Calculated properties

When intermetallic LaY$_5$Bi$_6$ [C2/m, no. 12] is calculated with r2SCAN meta-GGA, the unit cell volume (Z = 2) is 779.3 Å³.

We ran PET-OMat-S (machine-learned potential) on CaPt5 [P6/mmm] and found that its unit cell volume is 111.4 Å³ and its number of atoms in the cell is 6.

We ran optB86b-vdW on WOS [Cmmm, no. 65] and found that its unit cell volume is 172.4 Å³ and its number of atoms in the cell is 12.

When YbCoH3 [Pm-3m] is calculated with r2SCAN meta-GGA, the unit cell volume is 43.10 Å³, the number of formula units Z is 1 and the volume per atom is 8.620 Å³.

When titanium tantalum oxide (TiTaO$_4$) [I$\bar{4}$m2, no. 119] is calculated with CHGNet 0.3.0 (machine-learned potential), the unit cell volume is 150.3 Å³ and the number of atoms in the cell is 12.

When GaInSbI [P3m1, no. 156] is calculated with rev-vdW-DF2, the unit cell volume (8 atoms) is 292.9 Å³.

When intermetallic Pt$_5$Cu$_4$ [I4/mmm, no. 139] is calculated with MEAM (force field), the unit cell volume (18 atoms) is 248.2 Å³.

When La$_2$Ag$_2$SiZn [P3m1, no. 156] is calculated with r2SCAN meta-GGA, the unit cell volume (Z = 1) is 144.7 Å³.

When vanadium cobalt boride (VCoB$_2$) [Amm2, no. 38] is calculated with r2SCAN meta-GGA, the unit cell volume (8 atoms) is 68.00 Å³.

When In$_3$PAs$_2$ [C222, no. 21] is calculated with DFT-LDA, the unit cell volume is 646.6 Å³ and the number of formula units Z is 4.

When Al$_2$GaNaAs$_2$Se$_2$ [P$\bar{4}$m2, no. 115] is calculated with r2SCAN meta-GGA, the unit cell volume (Z = 1) is 198.3 Å³ and the volume per atom is 24.79 Å³.

When fcc Fe [Fm$\bar{3}$m, no. 225] is calculated with PBE+D2, the unit cell volume is 39.58 Å³ and the number of atoms in the cell is 4.

When phosgenite (Pb$_2$CO$_3$Cl$_2$) is calculated with r2SCAN meta-GGA, the unit cell volume is 594.6 Å³ and the number of formula units Z is 4.

We ran MS1 on lithium neodymium selenide (LiNdSe$_2$) [R$\bar{3}$m, no. 166] and found that its unit cell volume (hexagonal axes) is 296.1 Å³ and its number of atoms in the cell is 12.

We ran PET-OMat-S (machine-learned potential) on Si$_2$Ge$_5$C [P$\bar{4}$2m, no. 111] and found that its unit cell volume (Z = 1) is 157.0 Å³ and its volume per atom is 19.63 Å³.

We ran r2SCAN meta-GGA on Ta19Pt3Zn8 [Cm] and found that its unit cell volume (Z = 2) is 985.8 Å³.

When ordered Ca$_2$Ta$_{0.5}$Nb$_{0.5}$N$_3$ [C2, no. 5] is calculated with r2SCAN meta-GGA, the unit cell volume (24 atoms) is 368.3 Å³.

When silver copper oxide (AgCu$_2$O$_4$) [C2/m, no. 12] is calculated with r2SCANh, the unit cell volume is 161.7 Å³ and the number of formula units Z is 2.

We ran r2SCAN+U on clinopyroxene MnCaSi$_2$O$_6$ and found that its unit cell volume is 462.8 Å³ and its number of atoms in the cell is 40.

We ran r2SCANh+SOC on ordered Mg$_{0.25}$Hg$_{0.25}$Zn$_{0.5}$Se$_{0.75}$S$_{0.25}$ [Cm, no. 8] and found that its unit cell volume (16 atoms) is 387.0 Å³ and its volume per atom is 24.19 Å³.

We ran r2SCAN meta-GGA on ErPd₂Si₂ [I4/mmm] and found that its unit cell volume (10 atoms) is 168.1 Å³ and its volume per atom is 16.81 Å³.

We ran DFT (PBE) on KYZr2O6 [P4/mmm] and found that its unit cell volume is 140.1 Å³ and its number of atoms in the cell is 10.

When zinc-blende CuO is calculated with r2SCAN meta-GGA, the unit cell volume (Z = 4) is 89.84 Å³.

When InOF [Fddd, no. 70] is calculated with DFT (PBEsol), the unit cell volume is 607.0 Å³ and the number of formula units Z is 16.

We ran vdW-DF-C09 on SnHf$_3$S$_3$Se$_5$ [P3m1, no. 156] and found that its unit cell volume (Z = 1) is 287.1 Å³.

We ran r2SCAN+D3(BJ) on Sn$_2$TiS$_3$Se$_3$ [R3, no. 146] and found that its unit cell volume (hexagonal axes) is 641.0 Å³, its number of atoms in the cell is 27 and its volume per atom is 23.74 Å³.

When magnesium nickel oxide (MgNi$_2$O$_4$) [I4$_1$/a, no. 88] is calculated with r2SCAN meta-GGA, the unit cell volume is 276.1 Å³ and the number of atoms in the cell is 28.

We ran DFT (PBEsol) on silver lithium cadmium oxide (AgLiCdO$_2$) [P3m1, no. 156] and found that its unit cell volume is 64.12 Å³ and its number of formula units Z is 1.

We ran DFT (PBE) on WTaAl2 [P4/mmm] and found that its unit cell volume (Z = 1) is 64.34 Å³.

When Ba$_3$Ni$_2$O$_{12}$P$_2$ [C2/m, no. 12] is calculated with r2SCAN+U, the unit cell volume (Z = 4) is 1058 Å³.

When barium arsenide (Ba$_5$As$_4$) [Cmce, no. 64] is calculated with r2SCAN+rVV10, the unit cell volume is 1241 Å³, the number of atoms in the cell is 36 and the volume per atom is 34.46 Å³.

When Cd$_2$MgSSe$_2$ [P3m1, no. 156] is calculated with PET-MAD-S 1.6 (machine-learned potential), the unit cell volume is 127.2 Å³ and the number of atoms in the cell is 6.